DFT results

| compound | space group | system | theory | electronic specific-heat coefficient γ [mJ/(mol K²)] | measured |
|---|---|---|---|---|---|
| Pt$_{4}$MoV | Pmmm, #47 | - | PBEsol+DMFT | 11.904 | - |
| WMoNb$_{2}$S$_{6}$Se$_{2}$ | P1, #1 | - | PBEsol+DMFT | 6.77 | - |
| PtTiZr | Imma, #74 | - | PBEsol+DMFT | 7.089 | - |
| ZnNi$_{6}$Ge | P$\bar{6}$m2, #187 | - | PBEsol+DMFT | 49.792 | - |
| In$_{3}$Ti$_{2}$La | P4/mmm, #123 | on the lattice of LaSc2In3 | PBEsol+DMFT | 31.728 | - |
| β-AuTi$_{3}$ | - | - | PBEsol+DMFT | 10.704 | - |
| Ir$_{2}$MoTa | Pmmm, #47 | - | PBEsol+DMFT | 7.276 | - |
| Pb$_{2}$Ru | I4/mcm, #140 | - | PBEsol+DMFT | 6.948 | - |
| CuPtCo$_{5}$ | I4mm, #107 | - | PBEsol+DMFT | 121.45 | - |
| Ni$_{2}$TaTe$_{3}$ | P2$_{1}$/m, #11 | - | PBEsol+DMFT | 7.098 | - |
| CdPt$_{2}$Mo | P4/mmm, #123 | - | PBEsol+DMFT | 5.452 | - |
| Co5CuAl4 | P4/mmm | on the lattice of Ir5CuAl4 | PBEsol+DMFT | 28.26 | - |
| SnRhTa$_{4}$ | I422, #97 | - | PBEsol+DMFT | 13.080 | - |
| PdNi4 | C2/m | - | PBEsol+DMFT | 120.05 | - |
| CV$_{2}$ | P$\bar{3}$m1, #164 | +5.4% shear strain between [0001] and [1-100] | PBEsol+DMFT | 4.818 | unstrained VC0.5 (alloy, orthorhombic, Pbcn): Sommerfeld coefficient 2.27 mJ/(mol K²) |
| MoGaOI4 | C2 | - | PBEsol+DMFT | 38.479 | - |